Computed values

Compound, Symmetry, Method, Remark, Net moment per formula unit [μB]
MnZnP2O7, C2, PBEsol+U, another spin order may be lower, 5.00
DyFe2SiC, Cmcm, r²SCAN, 4f moments left out, 0.00
CdI2-type FeI2, -, r²SCAN, -, 0.00
RuZnSn4, I4/mcm, r²SCAN, -, 0.00
LiGa4VO8, C2/m, r2SCAN+U, -, 0.00
Na5AuAs2, P6_3/mmc, r2SCAN+rVV10, -, 0.00
Ti2CuN, P6_3/mmc, r²SCAN, -, 0.00
Hf4VFe5, P4/mmm, r²SCAN, -, 2.42